Calculated properties

Pt2CuZn (space group #47); WC; formation energy: -0.36 eV atom⁻¹
ZnSn(SO4)3 (space group #161); r2SCAN meta-GGA; formation energy: -1.50 eV atom⁻¹
In3Al3N2As4 (space group P3m1); HSE06 hybrid DFT (remark: doubtful: it includes the strain energy of another functional's geometry); formation energy: -0.19 eV atom⁻¹
Nb3Ru2 (space group #123); r2SCAN meta-GGA; formation energy: -0.21 eV atom⁻¹
SrCuPu2N4 (space group #63); r2SCAN meta-GGA; formation energy: -1.08 eV atom⁻¹
WMo15 (space group #221); HSE06 hybrid DFT; formation energy: 0.00 eV atom⁻¹
LaYAu (space group P4/nmm); r2SCAN meta-GGA; formation energy: -0.65 eV atom⁻¹
Nb2Ru5Ir (space group #38); r2SCAN meta-GGA; formation energy: -0.24 eV atom⁻¹